DFT results

When HfTi₂B₆ (R3̄m) is calculated with WC (remark: doubtful: it includes the strain energy of another functional's geometry), the energy of mixing from TiB2 and HfB2 in the P6/mmm structure is 20.87 meV/atom.